First-principles data

Formula	Space group	Functional	Remark	Result
LiCdPTe4	I-4	optB88-vdW	-	cell volume V (Z = 2) 476.5 Å³
CdSc2Si2O8	P-3c1	GGA-PBE	-	cell volume V (26 atoms) 379.7 Å³; volume per atom 14.60 Å³
strontium rhodium oxide Sr4RhO6	R-3c	r²SCAN	-	cell volume V (hexagonal axes) 970.9 Å³; number of formula units Z 6
Sc3Hf2ZrRu6	Immm	r2SCAN+rVV10	-	cell volume V 394.1 Å³; number of atoms in the cell 24; volume per atom 16.42 Å³
Y-Pd-Zn compound YPdZn	Cmcm	r2SCAN+SOC	-	cell volume V 232.8 Å³; number of formula units Z 4
SnCuPF	P4/mmm	GGA-PBE	-	cell volume V (4 atoms) 71.49 Å³
Ni21Si2B6	Fm-3m	r²SCAN	-	cell volume V (Z = 4) 1099 Å³; volume per atom 9.470 Å³
PbZn4S2Te3	Cm	r²SCAN	-	cell volume V 544.7 Å³; number of formula units Z 2
lithium rhodium oxide LiRh2O4	P2/m	r2SCANh	-	cell volume V (7 atoms) 75.67 Å³
NbTi3Si4	Pmmm	PET-MAD-S 1.6 (machine-learned potential)	-	cell volume V (Z = 1) 118.3 Å³
lutetium chromium oxide LuCrO3	R-3c	GGA-PBE	-	cell volume V (hexagonal axes, Z = 6) 322.5 Å³
cadmium zinc selenide Cd3ZnSe4	Cm	PET-MAD-S 1.6 (machine-learned potential)	-	cell volume V 871.1 Å³; number of atoms in the cell 32
ThP2O7	Pca21	r²SCAN	-	cell volume V (Z = 4) 701.6 Å³
Ba2Al4Si3Ge	P-4m2	AM05	-	cell volume V 216.6 Å³; number of formula units Z 1
niobium iron boride Nb2FeB2	Pmc21	GGA-PBE	-	cell volume V 115.1 Å³; number of atoms in the cell 10
PdSc2O4	P2/c	r²SCAN	-	cell volume V 175.4 Å³; number of atoms in the cell 14
Au-Al-Ga compound Au2AlGa3	Pn-3m	SevenNet-l3i5 (machine-learned potential)	-	cell volume V 235.1 Å³; number of formula units Z 2; volume per atom 19.59 Å³
SnTi2CGe2	I-4m2	GGA-PBEsol	-	cell volume V 244.8 Å³; number of formula units Z 2
zinc oxide ZnO	P63/m	GGA-PBEsol	-	cell volume V 170.4 Å³; number of formula units Z 6
Li12Mn4SO11	Amm2	GGA-PBEsol	not the ground state	cell volume V 586.2 Å³; number of atoms in the cell 56
neodymium cobalt boride NdCo12B6	R-3m	r²SCAN	-	cell volume V (hexagonal axes, 57 atoms) 563.7 Å³
tungsten ruthenium silicide WRuSi	Pnma	r²SCAN	-	cell volume V 166.3 Å³; number of formula units Z 4
CdZnP2S6	C2	SevenNet-0+D3(BJ) (machine-learned potential)	-	cell volume V (20 atoms) 407.5 Å³; volume per atom 20.37 Å³
yttrium iron silicide YFeSi	P4/nmm	vdW-DF-cx	-	cell volume V 103.2 Å³; number of atoms in the cell 6; volume per atom 17.20 Å³